At the r2SCAN meta-GGA level, B₄MgNb (P6/mmm) shows a volume of 9.4 Å³/atom.
According to r²SCAN with spin–orbit coupling, electrons in Sr2GaGeP (P21/m) (remark: The undoped crystal's own electrons and holes change the coefficient by 10 μV/K or more up to 10¹⁹ per cm³ at 300 K, up to 10²⁰ at 600 K and up to 10²⁰ at 900 K, and the second set's often at heavier doping and lower temperature too. Those values, of which some even have their sign reversed, hang on the gap, and on giving electrons and holes the same relaxation time. r2SCAN usually makes a gap too narrow. HSE06 gives these bands a gap of 0.39 eV) has a highest power factor over relaxation time (300 K) of 16 ×10¹⁰ W/(m K² s), a highest power factor over relaxation time (600 K) of 32 ×10¹⁰ W/(m K² s) and a highest power factor over relaxation time (900 K) of 41 ×10¹⁰ W/(m K² s).